r²SCAN run on Cu2GaAsSe4 [#121] finished: mean atomic volume = 23 Å3/atom
r²SCAN run on Ag2CoSiTe4 [#121], +1.6% biaxial strain in the (001) plane finished: mean atomic volume = 30 Å3/atom
r2SCAN+U run on Rb2BaPu3O12 [#2] finished: mean atomic volume = 18 Å3/atom
r²SCAN run on cadmium diarsenide (CdAs2) [#98] finished: mean atomic volume = 25 Å3/atom
r²SCAN run on In2Al2P3Sb [Cm] finished: mean atomic volume = 25 Å3/atom
r2SCAN+rVV10 run on Cs4PaU3S12 [Im-3m] finished: mean atomic volume = 29 Å3/atom
r2SCAN+U run on TiV(PO4)2 [P1] finished: mean atomic volume = 12 Å3/atom
r²SCAN run on YPt3Sn [I4mm] finished: mean atomic volume = 20 Å3/atom